r2SCAN + SOC predicts that Ag2RaSe4Sn [I222, no. 23] has a valence spin splitting of 0.00 meV and a conduction spin splitting of 0.00 meV.
r2SCAN + SOC gives O13Sb2Se4 [Pc, no. 7] a valence spin splitting of 0.00 meV and a conduction spin splitting of 0.00 meV.
r2SCAN + SOC predicts that Ag2F7MgSc [Imm2, no. 44] has a valence spin splitting of 0.00 meV and a conduction spin splitting of 0.00 meV.
r2SCAN + SOC predicts that K3S4V [Pnma, no. 62] has a valence spin splitting of 0.00 meV, a valence spin splitting coefficient α of 0.00 eV Å, a conduction spin splitting of 0.00 meV and a conduction spin splitting coefficient α of 0.00 eV Å.
r2SCAN + SOC predicts that C3Ca3Cl2 [Cmcm, no. 63] has a valence spin splitting of 0.00 meV, a valence spin splitting coefficient α of 0.00 eV Å, a conduction spin splitting of 0.00 meV and a conduction spin splitting coefficient α of 0.00 eV Å.
r2SCAN + SOC gives O9Ta3Y [Pnma, no. 62] a valence spin splitting of 0.00 meV, a valence spin splitting coefficient α of 0.00 eV Å, a conduction spin splitting of 0.00 meV and a conduction spin splitting coefficient α of 0.00 eV Å.
r2SCAN + SOC predicts that InKP [C2/m, no. 12] has a valence spin splitting of 0.00 meV, a valence spin splitting coefficient α of 0.00 eV Å, a conduction spin splitting of 0.00 meV and a conduction spin splitting coefficient α of 0.00 eV Å.
r2SCAN + SOC predicts that C26H10F8 [P-1, no. 2] has a valence spin splitting of 0.00 meV, a valence spin splitting coefficient α of 0.00 eV Å, a conduction spin splitting of 0.00 meV and a conduction spin splitting coefficient α of 0.00 eV Å.
r2SCAN + SOC gives Cu4La4O4SSe3 [P4mm, no. 99] a valence spin splitting of 0.00 meV and a conduction spin splitting of 0.00 meV.
r2SCAN + SOC gives AsBr2Li5S4 [Amm2, no. 38] a valence spin splitting of 2 meV and a conduction spin splitting of 0.00 meV.
r2SCAN + SOC gives CsCu2NbTe4 [Pna21, no. 33] a valence spin splitting of 0.00 meV, a valence spin splitting coefficient α of 0.09 eV Å and a conduction spin splitting of 7 meV.
r2SCAN + SOC gives AsHg2O7V [Cm, no. 8] a valence spin splitting of 14 meV, a valence spin splitting coefficient α of 0.23 eV Å, a conduction spin splitting of 0.00 meV and a conduction spin splitting coefficient α of 0.05 eV Å.
r2SCAN + SOC gives H6Na2O6Pd [P-3, no. 147] a valence spin splitting of 0.00 meV, a valence spin splitting coefficient α of 0.00 eV Å, a conduction spin splitting of 0.00 meV and a conduction spin splitting coefficient α of 0.00 eV Å.
r2SCAN + SOC gives Br7Cs3Hg2 [Cmmm, no. 65] a valence spin splitting of 0.00 meV, a valence spin splitting coefficient α of 0.00 eV Å, a conduction spin splitting of 0.00 meV and a conduction spin splitting coefficient α of 0.00 eV Å.
r2SCAN + SOC predicts that BiCr2CsO8 [P-3, no. 147] has a valence spin splitting of 0.00 meV, a valence spin splitting coefficient α of 0.00 eV Å, a conduction spin splitting of 0.00 meV and a conduction spin splitting coefficient α of 0.00 eV Å.
r2SCAN + SOC gives La2Se4Zn [P21/m, no. 11] a valence spin splitting of 0.00 meV, a valence spin splitting coefficient α of 0.00 eV Å, a conduction spin splitting of 0.00 meV and a conduction spin splitting coefficient α of 0.00 eV Å.